DFT results

formula	space group	functional	E_hull [meV atom⁻¹]	atomization energy per atom [eV per atom]	density of states at the Fermi level [per eV per atom]	unrenormalized Sommerfeld coefficient γ_0 [mJ/(mol K²)]	ρ [g cm⁻³]	formation energy with SOC [eV per atom]
BaHf2CuP4	Cmcm	DFT-r2SCAN	52	5.09	0.31	5.84	6.79	-1.063